formula  space group  method  result
Mn₂Cu₃Ga  P-3m1, no. 164  DFT (r2SCAN)  density 7.85 g/cm³; energy above competing phases 82 meV/atom; cohesive energy 3.59 eV/atom; states at Fermi level 0.41 per eV per atom
ScHf₄S₈  R-3m, no. 166  DFT (r2SCAN)  resistivity times mean free path along worst axis 43.0 ×10⁻¹⁶ Ω m²